Simulation summary

crystal  symmetry  case  functional  remark  result
SrGa2(P2O7)2  P-1, triclinic  (001) face, outermost layer half a plane of Ga, subsurface O  r2SCAN meta-GGA  -  displacement of surface gallium atoms away from the middle of the slab -0.66 Å
NiZnGe  F-43m, cubic  -  r2SCAN meta-GGA  -  density of states at the Fermi energy 0.42 per eV per atom
RbHoO2 (10-11)/Si3Ge (210) [diamond structure (310)] heterostructure  -  -  r²SCAN+rVV10 with HSE06 band edges  4f levels left out  band offset VBM(RbHoO2) − VBM(Si3Ge) -3.53 eV; band offset CBM(RbHoO2) − CBM(Si3Ge) 0.707 eV
Zr2ON2  P1, triclinic  aluminum-on-zirconium substitution (Al_Zr), at (0.79, 0.32, 0.04), Wyckoff 1a  r²SCAN with HSE06 band edges  -  zero-phonon line for electron capture in charge state 0 2.05 eV; relaxation energy for electron capture in charge state 0 0.50 eV; average vibrational quantum for electron capture by a centre of charge 0 64 meV; lower bound on the HR factor for electron capture at charge 0 7.8; classical ΔEb for nonradiative electron capture at charge 0 1.19 eV; luminescence band maximum for radiative capture of an electron by the defect with charge 0 1.55 eV
rock-salt SrSe  Fm-3m  -  vdW-DF3-opt2  -  elastic modulus C33 109 GPa; elastic modulus C44 21.4 GPa; elastic modulus C66 21.4 GPa
Rb4PoO4  P-1, triclinic  -  r2SCAN meta-GGA  -  average Bader volume of Rb 27.2 Å³; average Bader volume of Po 24.2 Å³; average Bader volume of O 19.1 Å³
TaHfRu6  P4/mmm, tetragonal  -  HSE06 hybrid DFT  -  formation enthalpy -0.23 eV per atom
PtAu5  Cmmm, orthorhombic  -  r2SCAN meta-GGA  -  colour parameter L* 82; colour parameter a* 1; CIE 1976 b* coordinate 5; chroma C* 5